DFT results

formula, space group, functional, volume of the conventional unit cell (24 atoms) [Å³]
BBrMg₂N₂, C2/c, WC, 370.2